Simulation summary

formula	space group	system	functional	remark	result
rhombohedral Zn₂Fr₃F₈	R3̄m, no. 166	-	r2SCAN	-	ΔEf -2.51 eV atom⁻¹
TiMo2NiP4	P-3m1	-	r2SCAN	-	reflectivity at 450 nm 51 %; reflectivity at 550 nm 49 %; reflectivity at 633 nm 46 %; reflectivity at 650 nm 46 %
ZrSn(PO4)2	C2/m	P 2p core level, reference: CoP, in space group 62	r2SCAN	-	BE relative to the VBM 131.43 eV; core-level shift (CLS) 1.93 eV; ΔBE (initial-state contribution) -0.57 eV; core-hole screening contribution to the binding energy shift 2.50 eV
GaAl2B2P5	Imm2	-	LDA	-	V/N 16.2 A^3/atom
shimazakiite-4O (Ca₂B₂O₅)	-	-	r2SCAN	signs depend on the cell's orientation	e14 component of the piezoelectric stress tensor -0.03 C m⁻²; e25 component of the piezoelectric stress tensor 0.16 C m⁻²; e36 component of the piezoelectric stress tensor 0.05 C m⁻²
rhombohedral B₅As₂P₃	R3m, no. 160	-	PBEsol	-	electron band mass 0.32 mₑ
tetragonal Cu₉SbAs₂S₁₂	I4̄2m, no. 121	holes	r2SCAN+SOC	The undoped crystal's own electrons and holes change the coefficient by 10 μV/K or more up to 10²⁰ per cm³ at 300 K, up to 10²⁰ at 600 K and up to 10²¹ at 900 K, and the second set's often at heavier doping and lower temperature too. Those values hang on the overlap, and on giving electrons and holes the same relaxation time. r2SCAN can close a real gap. HSE06 gives these bands a gap of 0.62 eV	Seebeck coefficient at 900 K and a carrier concentration of 1e+18 cm⁻³ 32 μV/K; Seebeck coefficient at 900 K and a carrier concentration of 1e+19 cm⁻³ 34 μV/K; Seebeck coefficient at 900 K and a carrier concentration of 1e+20 cm⁻³ 55 μV/K; Seebeck coefficient at 900 K and a carrier concentration of 1e+21 cm⁻³ 120 μV/K
rhombohedral VSe₂	R3m, no. 160	with the lattice vectors of TaSe₂	r2SCAN+D3(BJ)	-	density of electronic states g(E) within roughly 0.2 eV on either side of the Fermi level 0.348 states/eV per atom; spin polarization near EF 85.57 %; largest atomic spin magnetic moment 1.343 μ_B
cubic Pt₅CuS₈	F4̄3m, no. 216	(311) facet	r2SCAN	-	surface energy 0.75 J/m²
2H-WSe₂	-	Fe_{W} center	r2SCAN+rVV10 with HSE06 band edges	-	transition level ε(2-/3-) measured from the VBM 1.50 eV; transition level ε(2-/3-) measured down from the CBM 0.00 eV
YNiSi	Pnma	at 300 K	r2SCAN	-	median mean free path of heat carriers 37 nm; median vg (heat carriers) 3.3 km s⁻¹; median phonon lifetime (heat-carrying modes) 9.0 ps
hexagonal RhCuO₂	P6₃/mmc, no. 194	T/K = 600	r2SCAN	-	lattice thermal conductivity along the a axis 33 W/m-K; b-axis lattice thermal conductivity 33 W/m-K; κL,c 35 W/m-K